Calculated properties

formula & space group & system & theory & remark & result & measured \\
\hline
rhombohedral Ca-Rh-Ga compound Ca4Rh9Ga5 & #166 & - & DFT-r2SCAN & - & Ca 3d partial density of states at the Fermi level per eV per Ca atom 0.20; Rh 4d partial density of states at the Fermi level per eV per Rh atom 0.67; Ga 4s partial density of states at the Fermi level per eV per Ga atom 0.067; Ga 4p partial density of states at the Fermi level per eV per Ga atom 0.31 & - \\
orthorhombic LiEu3SiO4Cl3 & #53 & - & DFT-r2SCAN & - & energy offset ΔE to the next same-spin valence band 0.00 eV & - \\
Ga4Al2P3Sb3 & Pm & neutral Sb vacancy (next to 1 Al and 3 Ga), 24-atom cell & DFT (LDA) & - & computed HOMO-LUMO energy gap ΔEHL 0.000 eV & - \\
tetragonal lanthanum bismuth telluride La5BiTe4 & #139 & - & the Boltzmann equation for a metal (r²SCAN, scaled by Ziman's formula, with PBEsol's spin-orbit correction) & - & phonon contribution to the resistivity at 77 K from Ziman's formula with the r2SCAN functional and any spin-orbit coupling (SOC) correction 7.00 uOhm cm & - \\
tetragonal Y2MnAsO8 (100) surface & #119 & 10.6 Å thick film & DFT-HSE06 & - & specific surface energy 0.55 J m⁻² & - \\
monoclinic promethium bismuth oxide PmBiO4 & #15 & - & DFT-r2SCAN & - & Bader volume averaged over Pm sites 15.4 Å3; Bader volume averaged over Bi sites 13.3 Å3; Bader volume averaged over O sites 13.8 Å3 & - \\
orthorhombic barium strontium gold germanide BaSrAuGe3 & #69 & - & DFT-r2SCAN & - & elastic constant C44 24.7 GPa; elastic constant C55 47.4 GPa; elastic constant C66 32.9 GPa & - \\
triclinic C10H4Cl5NO2S & #2 & -3% axial strain in the [001] direction & BEEF-vdW & - & CBM effective mass 5.18 m₀ & - \\
orthorhombic In2Al3As3Sb2 & #44 & - & DFT-r2SCAN & - & CBM effective mass 0.09 m₀ & - \\
C9H8Cl3NO2 & P-1 & - & r²SCAN+rVV10 & - & electric field gradient Vzz at N -10.4 ×10²¹ V/m²; electric field gradient asymmetry η at the nitrogen nucleus 0.21; unsigned quadrupole coupling constant (QCC) of N 5.12 MHz; highest-frequency N NQR line 4.11 MHz & - \\
rhombohedral ordered Cd0.25Zn0.75O & #166 & (0001)-plane biaxial strain: -2% & DFT-PBEsol & - & strong-absorption edge at α = 10 × 10⁴ cm⁻¹ 2.593 eV; reflectance at 589 nm 21.20 %; index of refraction at 589 nm 2.669; k (589 nm) 0.294; index of refraction at 193 nm 2.177; k (193 nm) 0.825 & - \\
BaP2O6 & P212121 & - & DFT-r2SCAN & signs depend on the cell's orientation & piezoelectric strain tensor component d14 1.6 pC/N; piezoelectric strain tensor component d25 3.7 pC/N; piezoelectric strain tensor component d36 0.5 pC/N & - \\
monoclinic Co2S3 (cobalt sesquisulfide) & #11 & - & DFT-r2SCAN & - & ΔE_hull 59 meV/atom; cohesive energy 4.12 eV atom⁻¹; density 4.75 g cm⁻³ & Co2S3 (cubic): density 4.8 g/cm³ (298 K) \\
Ta2W3Ge2Si8 & I4/mmm & - & r²SCAN+rVV10 & - & density 10.11 g cm⁻³; ΔE vs. competing phases 67 meV/atom; cohesive energy 6.19 eV atom⁻¹; DOS at the Fermi level 0.17 per eV per atom & - \\
hexagonal AuSn(10-11)/body-centered cubic Ta(100) & - & - & r²SCAN+rVV10 & - & work of separation 3.56 J m⁻²; closest atomic contact across the interface 2.74 Å; contact potential difference Φ(AuSn) − Φ(Ta) 0.717 eV & - \\
tetragonal praseodymium rhodium germanide PrRh2Ge2 & #139 & - & DFT-r2SCAN & - & Pr c-axis RMS displacement at 298 K 0.082 Å; root mean square atomic displacement (Pr, ⊥ c, 298 K) 0.075 Å; Rh c-axis RMS displacement at 298 K 0.077 Å; root mean square atomic displacement (Rh, ⊥ c, 298 K) 0.063 Å; Ge c-axis RMS displacement at 298 K 0.075 Å; root mean square atomic displacement (Ge, ⊥ c, 298 K) 0.070 Å & - \\